Q: What does r2SCAN+rVV10 give for Cr(110) on CaTiO3(001) (orthorhombic perovskite structure) (remark: this method failed a lab check: a work of adhesion's change between two substrates)?
A: The work of separation is 2.11 J/m², the work of adhesion (at most twice the metal's surface energy) is 2.11 J/m² and the contact angle is 109 degrees.

Task: estimate the PBEsol result for Au1 Cs1 Se2 Zn1 (space group Cmme, no. 67) (+3.38% [001]/[100] shear strain) (remark: without LO-TO splitting).
Answer: highest zone-center phonon 230 cm⁻¹

Q: What does r2SCAN give for Zr2Fe3Ni (space group P63/mmc)?
A: The width of hyperbolic range is 0.00 eV and the mean interband ε2 from 800 to 2500 nm is 58.

Q: What does r2SCAN give for C6 Na1 Si1 Sr1 Zn1 (space group P$\bar{3}$m1, no. 164)?
A: The density is 3.27 g/cm³, the energy above competing phases is 24 meV/atom, the cohesive energy is 5.61 eV/atom and the states at Fermi level is 0.18 per eV per atom.

Q: What does r2SCAN+rVV10 give for Te1 Zr2 (space group C2/m, no. 12)?
A: The mean Bader charge (Zr) is 0.61 e and the mean Bader charge (Te) is -1.22 e.

Q: What does r2SCAN give for Cs4 H4 O16 S3 Se1 (space group P1, no. 1)?
A: The electron density of states mass is 1.2 m_e, the effective density of conduction states at 300 K is 3.2e+19 per cm³, the distance to the next conduction band is 1.70 eV, the hole mass is 45 m_e, the hole density of states mass is 17 m_e and the effective density of valence states at 300 K is 1.8e+21 per cm³.

Q: What does r2SCAN give for chalcopyrite AgAlSe2 (space group I-42d)?
A: The rms displacement at 298 K (Ag, c) is 0.187 Å, the rms displacement at 298 K (Ag, perpendicular to c) is 0.175 Å, the rms displacement at 298 K (Al, c) is 0.110 Å, the rms displacement at 298 K (Al, perpendicular to c) is 0.110 Å, the rms displacement at 298 K (Se, c) is 0.129 Å and the rms displacement at 298 K (Se, perpendicular to c) is 0.116 Å.

Task: estimate the r2SCAN result for spinel copper thiochromite.
Answer: rms displacement along one axis at 298 K (Cu) 0.089 Å, rms displacement along one axis at 298 K (Cr) 0.079 Å and rms displacement along one axis at 298 K (S) 0.080 Å

Task: estimate the r2SCAN result for Ag2 Rb2 Se4 Zr1 (space group C222, no. 21) (under an applied pressure of 2 GPa).
Answer: onset of strong absorption (10 per μm) 2.857 eV, reflectance at 589 nm 20.88 %, refractive index at 589 nm 2.683, extinction coefficient at 589 nm 0.000, refractive index at 193 nm 1.860 and extinction coefficient at 193 nm 1.106

Q: What does r2SCAN+rVV10 give for Ga1 La1 Sb2 (space group C222$_1$, no. 20)?
A: The reflectance (450 nm) is 49 %, the reflectance (550 nm) is 48 %, the reflectance (633 nm) is 47 % and the reflectance (650 nm) is 48 %.

Q: What does HSE06 + spin-orbit coupling give for CB electrons in Ca2 N1 O3 P1 (space group Pnma, no. 62)?
A: The highest power factor over relaxation time (with a coefficient of at least 100 microvolt per K, 300 K) is 3.1 ×10¹⁰ W/(m K² s), the highest power factor over relaxation time (with a coefficient of at least 100 microvolt per K, 600 K) is 9.2 ×10¹⁰ W/(m K² s) and the highest power factor over relaxation time (with a coefficient of at least 100 microvolt per K, 900 K) is 21 ×10¹⁰ W/(m K² s).

Task: estimate the r2SCAN with HSE06 band edges result for Mg vacancy in MgHgS2 (space group P3m1) (in the growth that favours it most) (remark: further charges may be stable).
Answer: formation energy with Fermi level at valence band top (charge -2) 3.62 eV